1. LiFeO$_2$ (space group Pmc2$_1$), transition: Néel: r2SCAN+U fit to orders MFA antiferromagnetic transition temperature T_N by energy-mapping analysis 1005 K, paramagnetic Curie temperature θ$_p$ by total-energy mapping of magnetic orders -1043 K, magnon band width W$_{mag}$ (fit to spin configurations) 104 meV, spin-wave speed c from a spin model fitted to the energies of magnetic orderings 36.6 km/s
2. NaCaBi (space group P6$_3$/mmc), temperature: 300, doping: 20: DFT (PBE) calculated band gap with SOC (negative for band overlap) 0.35 eV